dinickel orthosilicate (Imma) by r²SCAN+U => ρ 5.21 g/cc [experiment: Ni2SiO4 (olivine, Pnma): density = 4.933 g/cm³ (single crystal, 298 K)]
CsSbTeO6 (P312) by DFT (PBEsol) => average electron effective mass 0.50 m_e
MgInAlS4 (I-4), p-type carriers by r²SCAN+SOC => S at carrier concentration 1e+18 cm⁻³ and T = 900 K 838 μV/K, S at carrier concentration 1e+19 cm⁻³ and T = 900 K 639 μV/K, S at carrier concentration 1e+20 cm⁻³ and T = 900 K 441 μV/K, S at carrier concentration 1e+21 cm⁻³ and T = 900 K 243 μV/K
Zr2Rh3Si (R-3m) by r2SCAN meta-GGA => Zr 4d orbital occupancy per atom 2.9, zirconium 4d band centre (filled states only, Fermi level at zero) -2.66 eV, Rh 4d orbital occupancy per atom 8.3, rhodium 4d band centre (filled states only, Fermi level at zero) -3.24 eV, Si 3p orbital occupancy per atom 2.9, silicon 3p band centre (filled states only, Fermi level at zero) -4.23 eV
BiCuP2Se6 (R-3), mobile electrons by r²SCAN+SOC (remark: The undoped crystal's own electrons and holes change the coefficient by 10 μV/K or more up to 10¹⁸ per cm³ at 900 K, and the second set's often at heavier doping and lower temperature too. Those values hang on the gap, and on giving electrons and holes the same relaxation time. r2SCAN usually makes a gap too narrow) => S at carrier concentration 1e+18 cm⁻³ and T = 300 K -391 μV/K, S at carrier concentration 1e+19 cm⁻³ and T = 300 K -217 μV/K, S at carrier concentration 1e+20 cm⁻³ and T = 300 K -128 μV/K, S at carrier concentration 1e+21 cm⁻³ and T = 300 K -40 μV/K
Tutton salt K2Cu(SO4)2·6H2O by HSE06 hybrid DFT => calculated smallest direct gap 4.53 eV
Au4ZnGa (Cmc2_1) by r2SCAN meta-GGA => Im ε_inter at ħω = 3 eV 8.2, Im ε_inter at ħω = 5 eV 4.4
MnFe2O4 (R-3) by r²SCAN+U, by a search for non-collinear orders => M_tot (noncollinear) 2.42 μB per formula unit
C4N5Te3 (P-1), at 4.5 GPa by r²SCAN+D3(BJ) => lattice parameter along the a axis 4.006 Å, unit cell dimension b 8.852 Å, c-axis lattice parameter 9.857 Å, ρ 4.950 g/cc, mean NN distance 1.536 Å, average of the 2 shortest interatomic distances from the Te site 2.022 Å
DyAgTe2 (P-42_1m) by HSE06 hybrid DFT => intrinsic electrical conductivity in the a direction divided by the relaxation time at 900 K 0.00067 ×10¹⁸ per Ω m s, relaxation-time-normalized electrical conductivity of the undoped crystal parallel to the c axis at 900 K 0.0013 ×10¹⁸ per Ω m s
Ta4Nb3V (P4/mmm) by PET-OMat-S (machine-learned potential) => cell volume per atom 17.7 A^3/atom
MnPt4Ni5 (P4/m), (110) surface, 8.4 Å film by HSE06 hybrid DFT (remark: doubtful: the result may have an error that comes from the set-up or the analysis) => maximum spin magnetic moment on a single atom 4.154 μB
La5Ru2Bi (I4/mcm) by r2SCAN meta-GGA => formation enthalpy -0.54 eV/atom
Sc4Se5S (C2/m) by HSE06+SOC => intrinsic thermopower along the third most conductive direction at 300 K 839 μV/K, intrinsic thermopower along the third most conductive direction at 600 K 535 μV/K, intrinsic thermopower along the third most conductive direction at 900 K 429 μV/K
ZrCo2Al (Pm-3m) by DFT (PBEsol) => net magnetic moment μ 0.22 μB/atom [experiment: ZrCo2Al (L2_1, Fm-3m): saturation moment per atom = 0.152 μB]
La2MgNbO6 (P2_1/c), point defect O_i by r2SCAN meta-GGA => binding energy of a single interstitial O atom 3.00 eV, effective volume of one added oxygen atom 5.8 Å^3, change in the cell's net magnetic moment due to a single oxygen interstitial -2 μB
Rb2Ag2ZrTeS3 (P1) by r²SCAN+rVV10 => E above hull 83 meV per atom, cohesive energy per atom 3.97 eV/atom, ρ 4.49 g/cc, energy of formation including the spin-orbit interaction -1.107 eV/atom
YNiGe3 (Cmmm), (131) surface, ending in NiGe3 over 2 Y by r2SCAN meta-GGA => specific surface energy 1.07 J m-2
GaAlNP (Pmc2_1) by r2SCAN meta-GGA => average electron effective mass 0.28 m_e
SrCaSn2Te4 (P2/m) by HSE06+SOC => undoped conductivity σ divided by scattering time τ at 900 K 0.00078 ×10¹⁸ per Ω m s
Ti4CoNiAs2 (Pm) by r2SCAN meta-GGA => maximum spin moment within an atomic sphere 0.60 μB
BaTeF (C2/m) by r²SCAN+rVV10 => calculated smallest direct gap 1.76 eV, bandgap calculated with spin–orbit coupling (SOC) 1.53 eV
Cs2Y2MgCdSe6 (Amm2) by DFT (PBEsol) => m_h* (harmonic average over directions) 0.538 m_e, G_VRH 15.29 GPa, VRH Young's modulus 37.95 GPa, Poisson's ratio ν_H in the Hill approximation 0.241, longitudinal wave velocity of the polycrystalline aggregate 3.062 km s⁻¹
LiPtGa (P6_3/mmc), on the lattice of ZrPtGa by DFT-LDA => calculated bandgap 0.00 eV